Computed values

Na3SmBr6 in R-3 was studied in r2SCAN+rVV10, where its Pugh's ratio B/G equals 2.13, its longitudinal sound velocity vL equals 2.87 km s⁻¹, its shear wave velocity equals 1.54 km s⁻¹, its mean sound speed equals 1.72 km s⁻¹, its Debye temperature (ΘD) equals 163 K and its minimum lattice contribution to the thermal conductivity equals 0.34 W m⁻¹ K⁻¹. InGa3Te3Se in P3m1 (+1.5% biaxial strain in the (0001) plane) was studied in rVV10, where its minimum optical phonon frequency ω_min at the Γ point (imaginary modes negative) equals 16.58 cm⁻¹. Within r2SCAN+rVV10, TlSrI3 in Cmcm is found to have an electron mass parallel to the a-axis of 0.40 m0, an electron effective mass along c of 0.68 m0 and an electron effective mass along b of 0.71 m0. Within r²SCAN, SrCaHf2O6 in Pmc21 is found to have a V/N of 13.2 Å³ per atom. Within r²SCAN, MoTi₄N₂ in I4/mmm, tetragonal is found to have an E_form of -1.20 eV per atom. FrTl(SeO4)2 in R-3 was studied in r²SCAN, where its energy above the convex hull equals 0.0 meV per atom, its crystal density equals 5.41 g/cm3 and its formation energy with SOC equals -0.955 eV per atom. Within PBEsol+DMFT, Ni₂AlCu₃O₆ in C2/m, monoclinic is found to have a largest screened d-shell local moment in the paramagnetic phase of 1.667 Bohr magnetons and a max. d-shell μ_inst of 1.776 Bohr magnetons. Within G0W0+BSE, a sheet of MgI2 in P3m1 (2 layers) is found to have a lowest direct exciton binding energy of 0.806 eV and an energy of the first bright exciton of 5.608 eV. Within r2SCAN+rVV10, Cs2ThI6 in Fm-3m is found to have an energy offset between the first and second valence bands of 0.00 eV. Within r2SCAN + SOC, Be₂BiRbF₈ in R32, rhombohedral is found to have a spin splitting ΔEVB of 0.00 meV, a CB spin splitting of 15 meV and a linear spin-splitting coefficient of the conduction band of 0.06 eV Å. LuLiTeS in P3m1, trigonal (temperature: 300, mass of: S, mass: 79.0) was studied in Boltzmann equation in r2SCAN, with S's mass set to 79, where its share of κ_lat due to interband phonon tunnelling at 300 K (r2SCAN, Boltzmann equation, mass substitution on one element) equals 0.58 %, its relative weight of four-phonon processes in the scattering of heat-conducting phonons at 300 K after changing the mass of one atomic species (r2SCAN Boltzmann transport) equals 10.7 %, its κ-weighted median phonon MFP at 300 K with mass substitution on one element (Boltzmann transport, r2SCAN meta-GGA) equals 59.6 nm, its κL along a at 300 K (BTE, r2SCAN, one element's mass modified) equals 9.13 W m⁻¹ K⁻¹, its r2SCAN lattice thermal conductivity κ_lat in the b direction at 300 K from the Boltzmann transport equation with one element's mass altered equals 9.13 W m⁻¹ K⁻¹ and its r²SCAN Boltzmann transport lattice thermal conductivity κ_lat along c at 300 K with an artificial mass for one element equals 4.41 W m⁻¹ K⁻¹. Ba2GaAsN in P21/m was studied in r2SCAN+rVV10, where its 44 component of the elastic stiffness tensor in Voigt notation equals 22.7 GPa, its 55 component of the elastic stiffness tensor in Voigt notation equals 25.3 GPa, its 66 component of the elastic stiffness tensor in Voigt notation equals 20.3 GPa, its 15 component of the elastic stiffness tensor in Voigt notation equals 8.5 GPa, its 25 component of the elastic stiffness tensor in Voigt notation equals -6.2 GPa and its 35 component of the elastic stiffness tensor in Voigt notation equals 8.3 GPa. Within HSE06, LaSc3Te6 in C2/m is found to have a calculated minimum direct band gap of 1.90 eV, a crystal density of 5.13 g/cm3 and an E_hull (compound itself excluded from the hull) of 3 meV per atom. Within r²SCAN, AgPd₂Zr in Pmmn, orthorhombic is found to have a 11 component of the elastic stiffness tensor in Voigt notation of 258 GPa, a 12 component of the elastic stiffness tensor in Voigt notation of 97.0 GPa, a 13 component of the elastic stiffness tensor in Voigt notation of 120 GPa, a 22 component of the elastic stiffness tensor in Voigt notation of 256 GPa, a 23 component of the elastic stiffness tensor in Voigt notation of 116 GPa and a 33 component of the elastic stiffness tensor in Voigt notation of 259 GPa. ScNbRh6 in Fm-3m was studied in r²SCAN, where its mean Bader charge on scandium atoms equals 1.61 e, its mean Bader charge on niobium atoms equals 1.45 e and its mean Bader charge on rhodium atoms equals -0.51 e. Within r²SCAN, ZnAgMg₂ in Pmmm, orthorhombic is found to have a mean Bader charge on magnesium atoms of 1.55 e, a mean Bader charge on silver atoms of -1.62 e and a mean Bader charge on zinc atoms of -1.48 e. ZnYNaCl₆ in P3̄1c, trigonal was studied in r2SCAN+rVV10, where its magnitude of the Cl quadrupole coupling constant equals 13.3 MHz and its maximum chlorine nuclear quadrupole resonance (NQR) frequency equals 7.22 MHz. Within r²SCAN, SrHfPt in P4/nmm is found to have a spectral position of the reflectivity minimum of 430 nm and a reflectivity at the dip of 26 %. Within r²SCAN, Ti2V2Al in I4/mmm is found to have a V/N of 15.4 Å³ per atom. P on Sb's site in orthorhombic Sb2Se3 in Pnma (site 4c at 0.03 0.25 0.17, in the growth that favours it most) was studied in r2SCAN+rVV10 with HSE06 band edges (remark: further charges may be stable), where its defect formation energy E^f for a mid-gap Fermi level equals 0.37 eV. BiNa₃ in P3̄c1, trigonal was studied in r2SCAN+rVV10, where its ab-plane effective electron mass equals 0.048 m0 and its electron effective mass along c equals 0.070 m0. a Sc₂ON₂H₂(0001) slab in P3̄m1, trigonal was studied in HSE06, as a correction to r2SCAN+rVV10, where its ionization energy of the lowest-energy surface (HSE06) equals 5.51 eV and its E_vac − EC (HSE06) equals 1.39 eV. Si on Cu's site in Cu2SiSe3 in Cc (site 4a at 0.01 0.25 0.5) was studied in HSE06 (remark: further charges may be stable), where its transition level ε(3+/+) measured from the VBM equals 0.17 eV, its transition level ε(3+/+) measured down from the CBM equals 1.23 eV, its transition level ε(+/−) measured from the VBM equals 0.84 eV and its transition level ε(+/−) measured down from the CBM equals 0.56 eV. AlGaBeSe₄ in I4̄, tetragonal (+0.8% biaxial strain parallel to (001)) was studied in r²SCAN, where its minimum optical phonon frequency ω_min at the Γ point (imaginary modes negative) equals 97.39 cm⁻¹.